At the r2SCAN meta-GGA level, MnRuBi<sub>3</sub> (Cmmm, #65) (remark: another spin order may be lower) shows a magnetic moment of 4.24 μB/formula unit.

At the r2SCAN meta-GGA level, GdRu<sub>6</sub>SnC<sub>2</sub> (Fm-3m, #225) shows a total magnetic moment per formula unit of 7.05 μB.

According to r2SCAN meta-GGA, Sr<sub>2</sub>YIrO<sub>6</sub> (P2<sub>1</sub>/c, #14) has a net moment of 2.0 μB/formula unit.

At the DFT (PBEsol) level, PbHg<sub>2</sub>Sc<sub>3</sub>Hf<sub>3</sub>N<sub>5</sub> (R3m, #160) shows a total spin moment per formula unit of 0.00 μB.

At the r2SCAN+U+rVV10 level, ferric chloride (FeCl<sub>3</sub>) (Immm, #71) shows a net magnetisation of 0.00 μB per formula unit.

At the PBE+U level, EuNi<sub>4</sub>Cd<sub>2</sub> (I4/mcm, #140) (remark: another spin order may be lower) shows a net magnetisation of 6.9 μB per formula unit.

At the r2SCAN meta-GGA level, orthorhombic RaVN2 (Cmce) shows a total spin moment of 0.00 μB/formula unit.

According to r2SCAN meta-GGA, Sr<sub>3</sub>B<sub>2</sub>Mn<sub>3</sub>O<sub>12</sub> (P-62m, #189) (remark: another spin order may be lower) has a net magnetisation per formula unit of 9.0 Bohr magnetons.

According to r2SCAN+rVV10, NaNbS<sub>6</sub> (Cc, #9) has a total magnetic moment per formula unit of 0.00 μB.

According to r2SCAN meta-GGA, HfTa<sub>4</sub>Si (P3m1, #156) has a net magnetic moment of 0.00 μB/formula unit.

At the r2SCAN meta-GGA level, GaTiN (P3m1, #156) shows a total magnetic moment of 0.00 μB per formula unit.

According to r2SCAN meta-GGA, Al<sub>4</sub>Si<sub>3</sub> (P4/mmm, #123) has a net magnetisation per formula unit of 0.00 Bohr magnetons.